Calculated properties

1. S7 Te1 (space group P2₁2₁2₁, orthorhombic), light: 450, lifetime: 1, gap: HSE06, bands: semilocal: a photovoltaic cell's simulation (drift-diffusion, with HSE06's gap and AMSET on r2SCAN's bands) ηPV (450 nm laser illumination) 55.0 %, open-circuit voltage (VOC) at a laser wavelength of 450 nm 1.98 V, short-circuit current per unit incident power under 450 nm laser illumination 328 mA/W, fill factor under 450 nm laser illumination 85 %
2. Ca2 Ni1 Rh3 Sn4 (space group P4̄m2, tetragonal): r²SCAN shortest Ni–Sn bond length 2.58 Å, shortest Rh–Sn bond length 2.58 Å, shortest Ca–Ni bond length 3.38 Å
3. Ta6IrRh (space group Pm-3): AM05 DOS within ~0.2 eV of EF 0.456 states/eV per atom
4. Hf1 Mg1 Pd4 Zn2 (space group P4/mmm, tetragonal): r²SCAN G 27.8 GPa, Young's modulus 78.3 GPa, Poisson's ratio 0.41, density 10.2 g/cm^3, bulk modulus B 145 GPa, universal elastic anisotropy index 18
5. tetragonal Tb₂O₂Te(101)/trigonal BaZnO₂(101̄0): r2SCAN+rVV10 work of separation 1.68 J/m2, shortest interatomic distance across the interface 2.32 Å, interface dipole Δ -0.358 eV
6. Ag1 Al1 Ge1 S4 (space group I4̄, tetragonal): r²SCAN elastic stiffness c13 37.90 GPa, elastic stiffness c33 58.55 GPa, elastic stiffness c44 26.92 GPa, median of the optical transition energies 6.458 eV, Poisson's ratio (Hill) 0.303, polycrystalline longitudinal elastic wave velocity vl 4.343 km/s
7. Mg1 Se2 Te3 Zn4 (space group R3m, rhombohedral): HSE theoretical bandgap 1.57 eV
8. VMoN2 (space group P-6m2), (11-20) surface, 7.0 Å film: PBEsol+DMFT largest local d moment surviving at long times in the paramagnet 0.487 μB, largest instantaneous d-shell magnetic moment 1.799 μB, QP mass enhancement 1.333
9. Fe3 La2 Sn5 (space group P2, monoclinic): r²SCAN atomic volume 23.8 Å^3/atom
10. Ba3Pd2Zn3 (space group Cmcm): r²SCAN imaginary dielectric function ε2 (interband only) at 3 eV 7.4, imaginary dielectric function ε2 (interband only) at 5 eV 3.1
11. N1 Ta8 (space group P4₂/mnm, tetragonal): HSE DOS within ~0.4 eV of EF 0.617 states/eV per atom
12. Al3 B1 N2 P2 (space group P4̄m2, tetragonal), +1.6% biaxial strain in the (001) plane: r²SCAN (remark: without LO-TO splitting) highest optical phonon frequency at Γ 713 cm⁻¹
13. Y8NiSe4S3 (space group R-3m): HSE theoretical bandgap 0.00 eV
14. antifluorite Na₂Te, electrons: HSE06 + SOC maximum PF/τ at room temperature 1.9 ×10¹⁰ W/(m K² s), maximum PF/τ at 600 K 5.4 ×10¹⁰ W/(m K² s), maximum PF/τ at 900 K 9.6 ×10¹⁰ W/(m K² s)
15. Hg1 Mg1 S2 (space group P3m1, trigonal), Li_Mg: r2SCAN with HSE06 band edges transition level (−/3+) above Ev 0.31 eV, transition level (−/3+) below Ec 1.42 eV
16. C18H18Br2N2 (space group P21/c), C vacancy: DD-RSH-CAM (remark: further charges may be stable) acceptor level (−/0) above Ev 3.83 eV, acceptor level (−/0) below Ec 1.92 eV, double acceptor level (2−/−) above Ev 4.92 eV, double acceptor level (2−/−) below Ec 0.83 eV
17. Bi1 Cu2 F8 Na1 (space group I422, tetragonal): r²SCAN mean Na on-site force constant 44 N/m, mean Bi on-site force constant 208 N/m, mean Cu on-site force constant 255 N/m, mean F on-site force constant 104 N/m
18. Gd2 Na1 O6 Os1 (space group P2₁/c, monoclinic), 189Os Mössbauer spectrum: r²SCAN Os isomer shift relative to a ¹⁸⁹Ir source -0.18 mm/s
19. As2 Ba1 Pd1 (space group Cmcm, orthorhombic), holes: r2SCAN + SOC (remark: The undoped crystal's own electrons and holes change the coefficient by 10 μV/K or more up to 10²¹ per cm³ at 300 K, up to 10²¹ at 600 K and up to 10²¹ at 900 K, and the second set's often at heavier doping and lower temperature too. Those values, of which some even have their sign reversed, hang on the overlap, and on giving electrons and holes the same relaxation time. r2SCAN can close a real gap) Seebeck coefficient at 900 K and a carrier concentration of 1e+18 cm⁻³ -5 uV/K, Seebeck coefficient at 900 K and a carrier concentration of 1e+19 cm⁻³ -5 uV/K, Seebeck coefficient at 900 K and a carrier concentration of 1e+20 cm⁻³ -5 uV/K, Seebeck coefficient at 900 K and a carrier concentration of 1e+21 cm⁻³ -5 uV/K
20. K4CdV5O15Cl (space group P4): r2SCAN + SOC VB spin splitting 0.00 meV, spin splitting of the conduction band 0.00 meV
21. zircon-type HfSiO₄: HSE06+BSE binding energy E_bind of the lowest momentum-direct exciton 0.991 eV, EX (lowest bright state) 6.199 eV, n_BSE(589 nm) 1.998
22. amorphous Fe83B12P5: r²SCAN (remark: a learned potential made the glass) density 7.301 g/cm^3, average number of nearest neighbors per atom 12.18, avg. bond length 2.509 Å, E_form 0.023 eV atom⁻¹
23. rock-salt HfC (space group Fm-3m): r²SCAN total EPC strength λ 0.194, electronic mean free path ℓ at room temperature 23.62 nm
24. LiFeO2 (space group I41/amd), spins 90° spiral: GGA-PBEsol DOS within ~0.4 eV of EF 0.745 states/eV per atom, largest single-site spin moment (m_max) 2.576 μB; vs expt.: LiFeO2 (tetragonal, I41/amd): ordered moment = 4.5 μB (for Fe, 77 K)
25. K2YO6I (space group Fm-3m), +1% biaxial strain in the (001) plane: MACE-MPA-0 (machine-learned potential) lowest zone-center optical phonon frequency (negative if imaginary) 94.47 cm⁻¹
26. O8 Sc1 Ta2 V1 (space group P2, monoclinic): r²SCAN density 7.141 g/cm^3, nearest-neighbor distance averaged over all atoms 1.954 Å, lattice parameter a 4.723 Å, lattice constant b 5.662 Å, c-axis length 5.093 Å, β angle of the conventional unit cell 90.03 deg
27. Ag2 Cu1 F6 Sr1 (space group P2₁/c, monoclinic): r²SCAN 11 component of the elastic stiffness tensor in Voigt notation 92.9 GPa, 12 component of the elastic stiffness tensor in Voigt notation 69.9 GPa, 13 component of the elastic stiffness tensor in Voigt notation 52.0 GPa, 22 component of the elastic stiffness tensor in Voigt notation 104 GPa, 23 component of the elastic stiffness tensor in Voigt notation 48.9 GPa, 33 component of the elastic stiffness tensor in Voigt notation 72.6 GPa
28. BaGe₀.₅Si₀.₅O₃ (space group P2₁2₁2₁, orthorhombic), random alloy: r²SCAN atomic volume 16.6 Å^3/atom
29. Cu1 In1 O1 (space group P2₁/m, monoclinic), at 3 GPa: r²SCAN atomic volume 16.1 Å^3/atom
30. Au3 Ba1 Sr1 (space group Amm2, orthorhombic): r²SCAN atomic volume 29.1 Å^3/atom
31. Al6 Mg2 Y1 (space group P6/mmm, hexagonal): r²SCAN atomic volume 19.4 Å^3/atom
32. Au1 F6 Hf1 (space group I4/mmm, tetragonal): HSE theoretical bandgap 2.25 eV